Computed values

| Formula | Space group | Theory | Result |
|---|---|---|---|
| TlCoO2 | Pna2_1 | PBE+U | unit-cell volume 253.8 Å³; number of atoms in the cell 16 |
| Cs4SnPBr3 | P-6m2 | PBEsol | volume of the conventional unit cell (Z = 1) 431.7 Å³ |
| Tm3O3ICl2 | C2/m | PBE | unit cell volume 842.4 Å³; number of atoms in the cell 36 |
| W2Si3Ge | Amm2 | PET-MAD-S 1.6 (machine-learned potential) | volume of the conventional unit cell 165.1 Å³; number of formula units Z 2 |
| full-Heusler MnIr2Si | - | PBEsol | conventional cell volume 212.2 Å³; number of atoms in the cell 16 |
| Li3Al2Nb3O12 | R-3 | r²SCAN | cell volume (hexagonal axes) 1146 Å³; number of formula units Z 6 |
| TaCu2Al | P4mm | MACE-MPA-0 (machine-learned potential) | conventional cell volume (4 atoms) 56.20 Å³ |
| Ba2MgB2S6 | C2/m | WC | cell volume 482.4 Å³; number of formula units Z 2 |